Calculated properties

| crystal | space group | theory | total magnetic moment per atom [μ_B/atom] |
|---|---|---|---|
| Tl2PaI2Cl4 | C2/m | r2SCAN+rVV10 | 0.11 |